At the r2SCAN level, Fe6RhIr5 (space group Cmmm, orthorhombic) shows a unit cell volume (24 atoms) of 320.2 Å³.

At the HSE06 level, Sr5NbN5 (space group Pbcm) shows a unit cell volume (Z = 4) of 857.6 Å³.

At the r2SCAN level, BaPd2Pb2 (space group C2/m, monoclinic) shows a unit cell volume (Z = 2) of 270.1 Å³.

According to r2SCAN+rVV10, PbLaBiO6 (space group P312, trigonal) has a unit cell volume (Z = 1) of 139.2 Å³.

At the r2SCAN level, Li2LuON (space group P3m1, trigonal) shows a unit cell volume (Z = 1) of 52.35 Å³.

At the r2SCAN level, Zr2RhAl3 (space group R-3m, rhombohedral) shows a unit cell volume (hexagonal axes) of 307.3 Å³ and a number of atoms in the cell of 18.

At the PET-OMat-S (machine-learned potential) level, PuPd3C (space group Pm-3m, cubic) shows a unit cell volume of 80.45 Å³, a number of formula units Z of 1 and a volume per atom of 16.09 Å³.

According to r2SCAN+rVV10, WAl2As4 (space group P21, monoclinic) has a unit cell volume of 1428 Å³ and a number of formula units Z of 10.

According to SOGGA11-X, LaYV2O8 (space group I-4m2, tetragonal) has a unit cell volume (Z = 2) of 343.5 Å³ and a volume per atom of 14.31 Å³.

According to r2SCAN, SrYAuSe3 (space group Cmcm, orthorhombic) has a unit cell volume of 612.3 Å³ and a number of atoms in the cell of 24.

According to GFN1-xTB (tight binding), ordered Si0.5Ge0.3Sn0.2 (space group R3m, rhombohedral) has a unit cell volume (hexagonal axes) of 728.8 Å³, a number of atoms in the cell of 30 and a volume per atom of 24.29 Å³.

According to vdW-DF3-opt2, C6H2F4 (space group P21/c, monoclinic) has a unit cell volume of 259.2 Å³, a number of atoms in the cell of 24 and a volume per atom of 10.80 Å³.